{"compound": "BaAl2Si4S12", "space_group": "P4/mcc", "method": "r²SCAN+rVV10", "volume of the unit cell [Å³]": 1001, "number of formula units Z": 2}